First-principles data

Within r2SCAN meta-GGA, hexagonal VAlGd3S7 (space group P63) (600 K) is found to have a frequency below which heat is carried in 100 nm grains (50%) of 41 cm-1 and a frequency below which heat is carried in 100 nm grains (90%) of 143 cm-1.
orthorhombic Ta2BaO6 (space group Pbam) (600 K) was studied in r2SCAN meta-GGA, where its frequency below which heat is carried in 100 nm grains (50%) equals 109 cm-1 and its frequency below which heat is carried in 100 nm grains (90%) equals 404 cm-1.
tetragonal La2CaSe4 (space group I-42d) (600 K) was studied in r2SCAN+rVV10, where its frequency below which heat is carried in 100 nm grains (50%) equals 48 cm-1 and its frequency below which heat is carried in 100 nm grains (90%) equals 136 cm-1.
Within r2SCAN+U, orthorhombic Mn4La2Ba2O11 (space group Cmmm) (300 K) is found to have a frequency below which heat is carried in 100 nm grains (50%) of 75 cm-1 and a frequency below which heat is carried in 100 nm grains (90%) of 323 cm-1.
Within r2SCAN meta-GGA, hexagonal AlScCO (space group P63mc) (300 K) is found to have a frequency below which heat is carried in 100 nm grains (50%) of 183 cm-1 and a frequency below which heat is carried in 100 nm grains (90%) of 336 cm-1.
orthorhombic CrHoO3 (300 K) was studied in r2SCAN+U, where its frequency below which heat is carried in 100 nm grains (50%) equals 79 cm-1 and its frequency below which heat is carried in 100 nm grains (90%) equals 300 cm-1.
FeSi-type OsSi (space group P213) (at 600 K) was studied in r2SCAN meta-GGA, where its frequency below which heat is carried in 100 nm grains (50%) equals 83 cm-1 and its frequency below which heat is carried in 100 nm grains (90%) equals 174 cm-1.
TmVO3 (space group Pnma) (at 600 K) was studied in r2SCAN+U, where its frequency below which heat is carried in 100 nm grains (50%) equals 70 cm-1 and its frequency below which heat is carried in 100 nm grains (90%) equals 360 cm-1.